Simulation summary

With HSE, we obtain for As on S's site in ternary skutterudite Ge3Ir2S3 (space group R-3) (site 18f at 0.05 0.6 0.1) a (0/1−) level relative to the valence band maximum of 0.01 eV and a (0/1−) level's depth below the conduction band minimum of 1.58 eV.
With HSE, we obtain for germanium incorporated on the zirconium sublattice in ZrO2 (space group Pca21) a (2+/0) level relative to the valence band maximum of 0.99 eV, a (2+/0) level's depth below the conduction band minimum of 4.52 eV, a (0/2−) level relative to the valence band maximum of 3.80 eV and a (0/2−) level's depth below the conduction band minimum of 1.70 eV.